Simulation summary

r2SCAN gives alpha-PbO2-type ZnF2 an electron Frohlich coupling of 3.17, an electron polaron binding of 166 meV, an electron polaron mass of 0.87 m_e, a hole Frohlich coupling of 12.2 and a mean longitudinal polar phonon of 50 meV.

r2SCAN with HSE06 band edges predicts that Mg incorporated on the Cu sublattice (MgCu) in kesterite-type SnZnCu2S4 (direct coordinates 0 0.5 0.25, Wyckoff symbol 2c) (remark: further charges may be stable) has a transition level above valence band (+1/0) of 1.29 eV and a transition level below conduction band (+1/0) of 0.02 eV.

DD-r2SCANH gives C6H14P4O4Te2 (P-1) (+1.2% biaxial strain in the (001) plane) a theoretical smallest direct gap of 1.820 eV.

r2SCAN predicts that AgAuTeS3 (P21/m) (at 300 K) has a median speed (heat carriers along the worst direction) of 1.0 km/s and a median lifetime (heat carriers along the worst direction) of 30 ps.

PBEsol gives Rh2CoBi (I4/mmm) (spins 120° spiral) a net moment of 0.00 μB per atom.

r2SCAN predicts that LaAu6Al3 (P1) has an interband ε2 (0.5 eV) of 87, an interband ε2 (0.75 eV) of 56, an interband ε2 (1 eV) of 47, an interband ε2 (1.25 eV) of 35, an interband ε2 (1.5 eV) of 31 and an interband ε2 (2 eV) of 20.

HSE06 predicts that C12H15ClO3 (P-1) has a theoretical least direct gap of 4.07 eV and a theoretical band gap with spin-orbit coupling of 4.01 eV.

r2SCAN gives Ga3Fr (I-4m2) a r2SCAN gap without the coupling of 0.24 eV.

r2SCAN+rVV10 gives MgTi3S6 (P-3m1) a states at the Fermi level per eV per atom of its element (Ti 3d) of 0.80 and a states at the Fermi level per eV per atom of its element (S 3p) of 0.060.

r2SCAN+U gives NiN2O6 (R-3) an effective density of valence states at 300 K of 9.7e+19 per cm³, a distance to the next valence band of its spin of 0.01 eV and a distance to the valence top of the other spin of 0.62 eV.

PBEsol predicts that Zr2As (I4/mmm) (+2% uniaxial strain along [001]) has a lowest optical phonon at the zone centre (negative if imaginary) of 96.66 cm⁻¹.

r2SCAN+rVV10 gives Tl2AgCuI4 (I-42m) an energy of formation of -0.47 eV per atom.

r2SCAN + spin-orbit coupling predicts that scheelite-type W2LaNaO8 (I-4) has a valence spin splitting of 0.00 meV and a conduction spin splitting of 0.00 meV.

HSE06 predicts that a (102)-oriented surface of NbKF6 (P42/mcm) (top layer F, then F and F, from the bulk band edges) has a surface electron affinity of 3.59 eV.

r2SCAN+U gives PuTl2KBr6 (P21/c) a field gradient Vzz (K) of 0.71 ×10²¹ V/m², a field gradient's asymmetry (K) of 0.53, a quadrupole coupling size (K) of 1.04 MHz, a highest NQR line (K) of 0.544 MHz, a field gradient Vzz (Tl) of 5.42 ×10²¹ V/m² and a field gradient's asymmetry (Tl) of 0.40.

r2SCAN with HSE06 band edges gives Fe incorporated on the Ga sublattice (FeGa) in Ga2GeO5 (Cmcm) (remark: further charges may be stable) an emission width at 300 K (electron capture at charge +1) of 0.76 eV.

r2SCAN gives MgLa5S8 (I-4) a nearest neighbours (Mg–S) of 2.69 Å and a nearest neighbours (La–S) of 2.86 Å.

r2SCAN gives GaNi12B5 (Immm) an interband ε2 (3 eV) of 9.6 and an interband ε2 (5 eV) of 7.2.

r2SCAN predicts that HfZr3N4 (Pm-3m) has an electron-phonon coupling constant λ of 0.858 and an electrons' mean free path at 300 K of 4.688 nm.

r2SCAN gives MgRbH3 (R-3m) a nearest neighbours (Mg–H) of 1.97 Å and a nearest neighbours (Rb–H) of 2.99 Å.

r2SCAN shifted to the HSE06 gap gives Rb2KAsF6 (Fm-3m) a refractive index at long wavelengths of 1.54, an electronic permittivity of 2.36, a refractive index at 589 nm of 1.56, a Abbe number of 41, an onset of direct absorption at 1 per μm of 5.92 eV and a theoretical onset above band gap of 0.01 eV.

rVV10 gives PbS (R-3m) (at the lattice parameters of HgS) a theoretical band gap of 0.00 eV. Experiment gives unstrained PbS (phase not stated) a band gap of 0.4 eV (195 K).

r2SCAN+D4 gives GeSi4As (I41/a) a net moment of 0.00 μB per atom.

r2SCAN predicts that AlPdBaSi2 (I-4m2) has a reflectance (450 nm) of 49 %, a reflectance (550 nm) of 51 %, a reflectance (633 nm) of 46 % and a reflectance (650 nm) of 46 %.